We ran r2SCAN+rVV10 on C₁₃H₂₃BN₂ [P2₁] and found that its stiffness matrix element C46 is -0.7 GPa.
We ran r2SCAN+rVV10 on Co₅IrTe₁₂ [C2/m] and found that its mean Bader basin volume V_Bader of Co is 12.0 Å^3, its mean Bader basin volume V_Bader of Ir is 19.8 Å^3 and its mean Bader basin volume V_Bader of Te is 28.5 Å^3.
We ran r2SCAN+rVV10 on SbTe [Imm2] and found that its reflectance at a wavelength of 450 nm is 62 %, its reflectance at a wavelength of 550 nm is 57 %, its reflectance at a wavelength of 633 nm is 60 % and its reflectance at a wavelength of 650 nm is 60 %.
We ran PBEsol on Ga₂AlB₂As₅ [Cm] (+1% biaxial strain in the (010) plane) and found that its E_strained − E_unstrained is 2.400 meV atom⁻¹ and its avg. in-plane stress (+ = tension) is 2.119 GPa.
We ran AK13 on SrPbW₂S₈ [I-4] and found that its calculated E_gap is 1.70 eV.
When Rb2CaCu3F12 [C2/m] is calculated with r2SCAN, the magnetization M is 0.09 μ_B/atom.
We ran TM on Cd substituting for Co in TiCoSi [P-62m] (1 in 9) and found that its density of states within about 0.4 eV of the Fermi energy is 0.687 states/eV per atom.
We ran r2SCAN+rVV10 on Ti₃Se₇ [P-1] and found that its enthalpy of formation is -1.07 eV/atom.
We ran vdW-DF-cx on K₃Ag₂F₇ [Ccce] and found that its density of states within about 0.4 eV of the Fermi energy is 0.257 states/eV per atom.
When a hexagonal CdS(10-10)/tetragonal BaTe₃(100) stack is calculated with r2SCAN+rVV10 with HSE06 band edges, the valence band offset Ev(film) − Ev(substrate) is -0.80 eV and the conduction band offset Ec(film) − Ec(substrate) is 0.00 eV.
We ran r2SCAN+rVV10 on RbScSnCl₆ [P312] and found that its unsigned quadrupole coupling constant (QCC) of Cl is 10.9 MHz and its highest Cl NQR frequency is 5.68 MHz.
When Ca₂AuMg [P4/mmm] is calculated with r2SCAN, the enthalpy of formation is -0.38 eV/atom.